Calculated properties

r2SCAN gives HO₂V in I4/m a net magnetic moment of 2.0 μB per formula unit.
rev-vdW-DF2 gives Ga2AlN3 in Imm2 a magnetic moment per formula unit of 0.00 μB.
PBE gives D019 Fe₃Ge in P6₃/mmc a total spin moment per formula unit of 6.41 μB.
r2SCAN gives KC₄O₃N₂H₄Br in P2₁/c a magnetic moment of 0.00 μB per formula unit.
LDA predicts that CdO₂SV in P4/mmm (remark: another spin order may be lower) has a total spin moment per formula unit of 0.54 μB.
r2SCAN predicts that B₆Co₂₁Ta₂ in Fm-3m has a magnetic moment of 24.85 μB/formula unit.
r2SCAN+rVV10 gives Cl₂SiY₂ in P6₃mc a magnetic moment per formula unit of 0.00 μB.
PBEsol gives Al₄Fe₅In in P4/mmm (remark: another spin order may be lower) a total magnetic moment per formula unit of 5.72 μB.